First-principles data

At the r²SCAN level, Y<sub>2</sub>S<sub>3</sub> (Pnma) (at 600 K) shows a median mean free path of heat-carrying phonons of 9.6 nm, a median group velocity of heat-carrying phonons of 2.8 km/s and a median relaxation time τ of the heat carriers of 2.8 ps.
At the HSEsol+SOC level, Mg4LiAg2 (R-3m) shows a calculated E<sub>g</sub> of 0.00 eV.
According to r²SCAN+SOC, hole carriers in Hg(OH)F (P2<sub>1</sub>2<sub>1</sub>2<sub>1</sub>) has a 900 K Seebeck coefficient when doped to 1e+18 carriers per cubic centimeter of 797 μV/K, a 900 K Seebeck coefficient when doped to 1e+19 carriers per cubic centimeter of 599 μV/K, a 900 K Seebeck coefficient when doped to 1e+20 carriers per cubic centimeter of 401 μV/K and a 900 K Seebeck coefficient when doped to 1e+21 carriers per cubic centimeter of 207 μV/K.
At the r²SCAN level, RhPtZnGa (F-43m) shows an absorptive part of the interband relative permittivity at 0.5 eV of 21, an absorptive part of the interband relative permittivity at 0.75 eV of 23, an absorptive part of the interband relative permittivity at 1 eV of 19, an absorptive part of the interband relative permittivity at 1.25 eV of 17, an absorptive part of the interband relative permittivity at 1.5 eV of 16 and an absorptive part of the interband relative permittivity at 2 eV of 14.
According to r²SCAN, V6WCr2 (P-1) has a first-neighbor distance r(V–V) of 2.49 angstrom, a minimum vanadium–chromium bond distance d<sub>min</sub> of 2.52 angstrom and a first-neighbor distance r(W–W) of 2.59 angstrom.
According to r²SCAN+rVV10, CsBiGeCl<sub>6</sub> (P312) has an energy separation ΔE to the next valence band of 0.67 eV.
According to LDA+SOC, ZrVAg (P4/nmm) (at 7.5 GPa) has a D(E) averaged from about 0.2 eV below to about 0.2 eV above E<sub>F</sub> of 0.780 states/eV per atom.
At the r²SCAN+rVV10 level, PbIBr (P3m1) shows a calculated minimum direct band gap of 2.75 eV and a calculated band gap with SOC of 2.01 eV.